{"formula": "Ba2PdAu3In4", "sg": "P-4m2", "xc": "r2SCAN", "energy above the hull (EAH) [meV/atom]": 10, "atomization energy per atom [eV/atom]": 3.46, "DOS at E_F [per eV per atom]": 0.53, "band value of the electronic specific heat coefficient [mJ/(mol K²)]": 12.4, "volumetric mass density [g/cm^3]": 9.15, "formation energy per atom including spin-orbit coupling [eV/atom]": -0.669}
{"formula": "Mg2SeS", "sg": "P-4m2", "xc": "r2SCAN, harmonic, at constant volume", "harmonic heat capacity C_V at 298 K (r2SCAN) [J/(mol K)]": 89.6}
{"formula": "BaZn2Sb2", "sg": "Pnma", "xc": "r2SCAN, harmonic", "vibrational contribution to the entropy at 298 K using the r²SCAN functional [J/(mol K)]": 222.0, "highest Γ-point phonon frequency without LO-TO splitting (r2SCAN) [1/cm]": 194, "largest imaginary phonon frequency (r2SCAN, given as negative, 0 if none) [1/cm]": 0, "lowest zone-center optical phonon frequency from r2SCAN (imaginary modes shown as negative) [1/cm]": 35, "mean phonon wavenumber at the r²SCAN level [1/cm]": 108, "phonon zero-point energy computed with the r2SCAN functional [meV/atom]": 20.1}
{"formula": "triclinic BaCuP2O7", "sg": "P-1, #2", "xc": "r2SCAN", "lattice vibrational entropy at 50 K [J/(mol K)]": 19, "lattice vibrational entropy at 100 K [J/(mol K)]": 59, "lattice vibrational entropy at 200 K [J/(mol K)]": 139, "lattice vibrational entropy at 298 K [J/(mol K)]": 205, "lattice vibrational entropy at 600 K [J/(mol K)]": 354, "lattice vibrational entropy at 1000 K [J/(mol K)]": 482}
{"formula": "Sc4GeS3", "sg": "I4/mmm", "xc": "r2SCAN", "energy above the hull (EAH) [meV/atom]": 0.0, "atomization energy per atom [eV/atom]": 5.46, "DOS at E_F [per eV per atom]": 0.37, "band value of the electronic specific heat coefficient [mJ/(mol K²)]": 6.96, "volumetric mass density [g/cm^3]": 3.90}
{"formula": "Ce3PrNd2N6", "sg": "C2/m", "xc": "r2SCAN", "energy above the hull (EAH) [meV/atom]": 0.0, "DOS at E_F [per eV per atom]": 0.52, "band value of the electronic specific heat coefficient [mJ/(mol K²)]": 14.6, "volumetric mass density [g/cm^3]": 7.74, "net moment μ_net not counting the 4f electrons of Pr and Nd [μB per formula unit]": 0.00}
{"formula": "rhombohedral ordered HgTe0.5Se0.5", "sg": "R3m, #160", "xc": "r2SCAN+rVV10", "energy above the hull (EAH) [meV/atom]": 28, "atomization energy per atom [eV/atom]": 1.85, "DOS at E_F [per eV per atom]": 0.019, "band value of the electronic specific heat coefficient [mJ/(mol K²)]": 0.08, "volumetric mass density [g/cm^3]": 7.92, "formation energy per atom including spin-orbit coupling [eV/atom]": -0.195}
{"formula": "monoclinic MnSbO4", "sg": "Cm, #8", "xc": "r2SCAN+U", "energy above the hull (EAH) [meV/atom]": 98, "DOS at E_F [per eV per atom]": 0.05, "band value of the electronic specific heat coefficient [mJ/(mol K²)]": 0.72, "volumetric mass density [g/cm^3]": 5.39, "formation energy per atom including spin-orbit coupling [eV/atom]": -1.724}